{"formula": "K2UO2(C2O4)(SO4)·3H2O", "sg": "P-1", "xc": "r2SCAN+U", "per-atom electron population of the occupied H(1s) states": 0.4, "barycentre of the filled part of the H 1s band referenced to the valence band edge Ev [eV]": -6.55, "per-atom electron population of the occupied C(2p) states": 1.8, "barycentre of the filled part of the C 2p band referenced to the valence band edge Ev [eV]": -6.94, "per-atom electron population of the occupied S(3p) states": 1.2, "barycentre of the filled part of the S 3p band referenced to the valence band edge Ev [eV]": -5.72}